| Crystal | Space group | Theory | Remark | Magnetic moment per formula unit [μB] |
|---|---|---|---|---|
| LiScPb | F-43m | r2SCAN | - | 0.00 |
| SrB₂S₄ | Cc | r2SCAN | - | 0.00 |
| NbCu₂CsS₄ | Ama2 | PBE | - | 0.00 |
| In₅Hg₄Te | R-3m | r²SCAN+rVV10 | - | 0.00 |
| NaLa2FeO6 | R-3 | PBEsol+SOC | other calculations of this phase find no net moment | 3.00 |
| LaTiO | P4/nmm | PBEsol+SOC | another spin order may be lower | 0.93 |
| ZnCo | P4/mmm | MS-PBEl | doubtful: it relaxed to a cell whose proportions differ from the given one's by over 8%; other calculations of this phase find no net moment | 1.60 |
| GdTiO3 | Pnma | r²SCAN+SOC | doubtful: the cells may be in different spin or electronic states, so their differences needn't come from the stated change | 7.96 |
| CMn₂ | P-3m1 | HSE06 | - | 5.96 |
| Cs2CuCl4 | Pnma | optB86b-vdW | in its own antiferromagnetic order | 0.00 |
| zirconium pentatelluride (ZrTe₅) | Cmcm | r²SCAN+rVV10 | - | 0.00 |
| CoNbGe | Pnma | r2SCAN | - | 0.00 |
| Mn₂CaGeN₄ | P2₁/c | r²SCAN+U | - | 0.00 |
| Bi₂Po₅ | R-3m | r²SCAN+D4 | - | 0.00 |
| SnGa₃Sr₂ | P3m1 | r2SCAN | - | 0.00 |
| Cu₂Li₄Na₃Cl₁₁ | P-1 | r2SCAN | - | 0.00 |
| Mn4AuC2As | P-6m2 | BEEF-vdW | other calculations of this phase find no net moment | 8.57 |
| V6Si5 | Ibam | r2SCAN | - | 1.31 |
| manganese monoboride (MnB) | Cmcm | r2SCAN | - | 2.09 |
| Ir₆PtNi | P4/nmm | r2SCAN | another spin order may be lower | 2.29 |
| Co3Ga2Sn2 | C2/m | PBEsol | doubtful: it relaxed to a cell whose proportions differ from the given one's by over 8%; another spin order may be lower | 0.71 |
| Ru₄FeHfGe₂ | R-3m | r²SCAN+rVV10 | - | 4.06 |
| HgSrSiS₄ | Ama2 | HSE06 | - | 0.00 |
| Zn3Be12GeSe16 | I-43m | r²SCANh | - | 0.00 |
| Al₃Zn₃Cu₃NiCo₂ | Cmm2 | r²SCAN+rVV10 | another spin order may be lower | 2.17 |
| AuCa₁₆Si₇O₃₂ | Cm | r2SCAN | the magnetic order is undecided | 3.00 |
| beryllium telluride (BeTe) | P4₂/mnm | r²SCAN+rVV10 | - | 0.00 |
| VTiBa₂O₆ | P4/mmm | PBE | other calculations of this phase find no net moment | 0.98 |
| Be₂B₂O₅ | Ima2 | r2SCAN | - | 0.00 |
| Al₇ZnNb₂ | Amm2 | r2SCAN | - | 0.00 |
| MoZrN₂ | Pnma | HSE06 | - | 0.00 |
| IrSrBa₂ | Immm | r²SCAN+rVV10 | - | 0.00 |